ScCuB (space group Cmcm) / r2SCAN meta-GGA / intensity reflection coefficient at 450 nm 46 % / intensity reflection coefficient at 550 nm 45 % / intensity reflection coefficient at 633 nm 47 % / intensity reflection coefficient at 650 nm 47 %
MgCrSi2O6 (space group C2/c) / r2SCAN+U / mean Mg Bader volume 4.6 Å^3 / mean Cr Bader volume 11.4 Å^3 / mean Si Bader volume 2.8 Å^3 / mean O Bader volume 14.6 Å^3
sodium tetraiodoindate (NaInI4) (space group P2_1/c), (10-3)-oriented surface, top layer Na0.5I (out of NaInI4), then Na0.5InI3 (out of NaInI4) and NaInI4, from the bulk band edges / r2SCAN+rVV10 / surface electron affinity (EA) 3.41 eV
Mg6Ir4ZnCdSi4 (space group Cm) / SevenNet-l3i5 (machine-learned potential) / V/N 16.8 Å3/atom